{"formula": "Cs5Pb3F11", "sg": "Ima2", "xc": "r2SCAN, of the electrons alone, at long wavelengths", "optical index n": 1.602, "Δn": 0.026}